Formula; Symmetry; Functional; Theoretical minimum vertical gap between the valence and conduction bands [eV]
monoclinic AuGeP; Cc; HSE; 0.99